We ran DFT (r2SCAN) on orthorhombic LaOSe in Cmce, #64 and found that its m_e* (DOS) is 4.9 m_e, its conduction-band effective DOS at 300 K is 2.7e+20 cm⁻³, its spacing of the two lowest CBs is 0.00 eV, its effective mass of a hole (m*_h) is 0.58 m_e, its valence-band density-of-states effective mass is 1.4 m_e and its effective density of states in the valence band at 300 K is 4.2e+19 cm⁻³.
When monoclinic Ge7Si9 in Pm, #6 is calculated with r2SCAN shifted to the HSE06 gap, the calculated E_onset − E_g is 1.36 eV, the E_onset (direct absorption, α = 10/μm) is 2.70 eV, the coefficient of direct absorption for 589 nm light is 0.53 per μm and the ideal PCE at 0.5 μm absorber thickness (direct transitions only) is 8.1 %.
When orthorhombic La3Pd4Si4 in Immm, #71 is calculated with DFT (r2SCAN), the TCR at 300 K is 0.36 % per K, the volume resistivity at 77 K is 12 μΩ cm, the ρ_wire (8 nm, 300 K, best of three axes) is 67 μΩ cm, the 300 K current-weighted mean free path of conduction electrons is 3.0 nm, the Drude momentum relaxation time at 300 K is 5.8 fs and the κ_el at 300 K from the Wiedemann–Franz relation is 11 W m-1 K-1.
When Mg2Pd3Al9 in C2/c is calculated with DFT (r2SCAN), the V/N is 16 Å3/atom.
We ran DFT (r2SCAN) on orthorhombic PdSn6Sr2 in Amm2, #38 and found that its partial DOS of Sr 4d states at E_F per eV and Sr atom is 0.34, its partial DOS of Pd 4d states at E_F per eV and Pd atom is 0.18, its partial DOS of Sn 5s states at E_F per eV and Sn atom is 0.030 and its partial DOS of Sn 5p states at E_F per eV and Sn atom is 0.35.
When tetragonal MoSe4Sr in I41/a, #88 is calculated with DFT-PBEsol (remark: without LO-TO splitting), the top zone-centre optical mode is 349 cm-1.
We ran HSE06 with spin–orbit coupling on n-type carriers in trigonal lithium fluoroborate (LiBF4) in P3121, #152 and found that its peak thermoelectric power factor per relaxation time at 300 K is 3.5 ×10¹⁰ W/(m K² s), its peak thermoelectric power factor per relaxation time at 600 K is 10 ×10¹⁰ W/(m K² s) and its peak thermoelectric power factor per relaxation time at 900 K is 18 ×10¹⁰ W/(m K² s).
We ran DFT (r2SCAN) on Sc5ZrIn4 in P4/mmm and found that its N(E_F) is 0.62 per eV per atom.